Calculations on tetragonal BaLaNiO4 (I4mm) with PBEsol+DMFT yield a Sommerfeld coefficient γ of 7.658 mJ/(mol K²).

Calculations on CrB-type vanadium monoboride (VB) (Cmcm) (+2.4% biaxial strain in the (100) plane) with PBEsol+DMFT yield a Sommerfeld coefficient γ of 1.838 mJ/(mol K²).

Calculations on VSn2Pt2S10 (P-3m1) (on the lattice of VSn2Pt2Se10) with PBEsol+DMFT yield a Sommerfeld coefficient γ of 59.31 mJ/(mol K²).

With PBEsol+DMFT, we obtain for an ultrathin sheet of monoclinic VTeSe4 (C2/m) (1 layer) a Sommerfeld coefficient γ of 38.556 mJ/(mol K²).

Calculations on orthorhombic CoPtNiSi3 (Pmm2) with PBEsol+DMFT yield a Sommerfeld coefficient γ of 8.742 mJ/(mol K²).

Calculations on tetragonal MgCoSn (P4/nmm) with PBEsol+DMFT yield a Sommerfeld coefficient γ of 8.109 mJ/(mol K²).

Calculations on rhombohedral perovskite LaCuO3 (+1% biaxial strain in the (0001) plane) with PBEsol+DMFT yield a Sommerfeld coefficient γ of 3.790 mJ/(mol K²).

With PBEsol+DMFT, we obtain for InRuO3 (Pnma) (on the lattice of YRuO3) a Sommerfeld coefficient γ of 51.45 mJ/(mol K²).